Within r²SCAN+rVV10, AlGeTe3 [P-31m] is found to have a net magnetization of 0.00 Bohr magnetons per atom.
Within r²SCAN+rVV10, MoMnCu6 [P-6m2] (on the lattice of MoMnCo6) is found to have a net magnetization of 0.52 Bohr magnetons per atom.
Fe3PtN [Pm-3m] was studied in r²SCAN, where its net magnetization equals 1.75 Bohr magnetons per atom. In experiments on it, the saturation moment per atom is 1.58 μB (fcc).
Within r²SCAN, KFeO6Cl [P312] (at 5 GPa) is found to have a net magnetization of 0.22 Bohr magnetons per atom.